Computed values

* coulsellite (Na3CaMg3AlF14): r²SCAN root mean square atomic displacement (Al, ∥ c, 298 K) 0.065 angstrom, u_rms of Al perpendicular to c at 298 K 0.078 angstrom, root mean square atomic displacement (F, ∥ c, 298 K) 0.101 angstrom, u_rms of F perpendicular to c at 298 K 0.104 angstrom
* Mo2FePt (P4/mmm, no. 123): r2SCAN+SOC mL(Fe) with spins along the c direction 0.050 Bohr magnetons, mL(Fe) with spins along the a direction 0.046 Bohr magnetons
* MnFe3Al4 (P4/mmm): r²SCAN D(E) averaged from about 0.4 eV below to about 0.4 eV above EF 0.663 states/eV per atom, degree of spin polarisation around EF -20.89 %, maximum local spin moment 2.941 Bohr magnetons
* wurtzite gallium monophosphide (P63mc, no. 186), O at the P position: DD-RSH-CAM trap level Et − Ev (+/0) 1.26 eV, trap depth Ec − Et (+/0) 1.03 eV, trap level Et − Ev (0/−) 1.35 eV, trap depth Ec − Et (0/−) 0.94 eV [experiment: GaP (F-43m): defect level above the valence band = 1.4515 eV (single crystal, for O, donor, zero-phonon photoneutralization threshold, near liquid He temperature, photoluminescence excitation), defect level below the conduction band = 899 meV (for O, donor, photoneutralization threshold)]